First-principles data

crystal & symmetry & method & mean linear thermal expansion coefficient at 300 K [10⁻⁶/K] & mean Grüneisen parameter at 300 K & heat capacity at constant pressure at 300 K [J/(mol K)] & entropy at 298.15 K [J/(mol K)] \\
\hline
ordered Hf0.75Ti0.25C & Pm-3m, no. 221 & PET-OMAD-S (machine-learned potential) & 6.514 & 1.710 & 38.30 & 38.62 \\
ordered Al0.5Ga0.5Sb & P-4m2, no. 115 & PET-OMAD-S (machine-learned potential) & 5.428 & 0.594 & 46.72 & 71.82 \\